Computed values

DFT (LDA) run on ordered Cd0.25Hg0.75Te (space group P-43m) finished: energy of mixing from CdTe and HgTe in the F-43m structure = 3.069 meV/atom